ordered Ge0.25Si0.75 (Pmn21, no. 31)
functional: SevenNet-l3i5 (machine-learned potential)
unit cell volume: 169.6 Å³
number of atoms in the cell: 8

MgZrPd2 (Fm-3m, no. 225)
functional: r2SCAN
volume of the unit cell (Z = 4): 277.0 Å³

Ba6HfTiO10 (I-42m, no. 121)
functional: PBE+U
conventional cell volume: 675.5 Å³
number of formula units Z: 2

ordered MoS0.5Se1.5 (P1, no. 1)
functional: r²SCAN+rVV10
volume of the conventional unit cell: 250.2 Å³
number of atoms in the cell: 12

LaAlO3 (P63/mmc)
functional: SevenNet-l3i5 (machine-learned potential)
unit cell volume (Z = 2): 137.5 Å³

Kr (krypton) (Fm-3m, no. 225)
functional: optB86b-vdW
cell volume V (4 atoms): 180.2 Å³

Ta5Mn (P4/mmm, no. 123)
functional: r²SCAN+rVV10
unit-cell volume: 99.72 Å³
number of formula units Z: 1

Na3AsSe3 (R3c, no. 161)
functional: SevenNet-l3i5 (machine-learned potential)
unit cell volume (hexagonal axes): 1112 Å³
number of atoms in the cell: 42
volume per atom: 26.48 Å³

NiSe (F-43m)
functional: r²SCAN+rVV10
unit-cell volume (8 atoms): 145.7 Å³
volume per atom: 18.21 Å³

CaPd2GeAs (Fmm2, no. 42)
functional: r2SCAN
unit cell volume (Z = 4): 375.8 Å³
volume per atom: 18.79 Å³

Be3CdS3Se (R3m, no. 160)
functional: BEEF-vdW
volume of the unit cell (hexagonal axes, Z = 3): 427.4 Å³

ordered MgS0.625Se0.375 (P3m1, no. 156)
functional: PBEsol
volume of the conventional unit cell: 381.3 Å³
number of atoms in the cell: 16

CaAgRhH6 (F-43m, no. 216)
functional: PET-OMAD-S (machine-learned potential)
cell volume: 328.7 Å³
number of atoms in the cell: 36

BaRhPF (P4/nmm, no. 129)
functional: r2SCAN
unit cell volume (Z = 2): 156.9 Å³

Mg2Ti4O9 (P-3c1, no. 165)
functional: r2SCAN
unit cell volume (Z = 2): 306.9 Å³

KLaZr2O6 (P4/mmm, no. 123)
functional: optB88-vdW
unit cell volume (10 atoms): 142.7 Å³

FrAgSnF6 (P312)
functional: HISS
cell volume V: 205.2 Å³
number of formula units Z: 1
volume per atom: 22.80 Å³

RbNbSeS (P63mc, no. 186)
functional: r²SCAN+rVV10
conventional cell volume (Z = 2): 178.3 Å³

LiMn6Ag2F18 (P321, no. 150)
functional: PBE+U
volume of the unit cell (27 atoms): 353.2 Å³

MoSi2-type Au2Al (I4/mmm, no. 139)
functional: PBEsol
unit-cell volume (6 atoms): 96.65 Å³

SrO4I2 (Ccce, no. 68)
functional: r²SCAN+D3(BJ)
volume of the conventional unit cell: 531.1 Å³
number of formula units Z: 4
volume per atom: 18.97 Å³

ordered Hf0.5Ti0.5N (P4/mmm, no. 123)
functional: PET-MAD-S 1.6 (machine-learned potential)
conventional cell volume (4 atoms): 42.83 Å³

CdSnMoO6 (P312, no. 149)
functional: LAK
conventional cell volume: 118.0 Å³
number of formula units Z: 1

TaWSi2 (Amm2)
functional: PBEsol
cell volume (8 atoms): 116.5 Å³
volume per atom: 14.56 Å³